[HSE06+D3(BJ)] W2HfS2Se2Te2 [P3m1]: density of states N(E) averaged over approximately EF ± 0.2 eV = 0.270 states/eV per atom
[AM05] Ti6CrSb2 [Amm2]: density of states N(E) averaged over approximately EF ± 0.2 eV = 1.093 states/eV per atom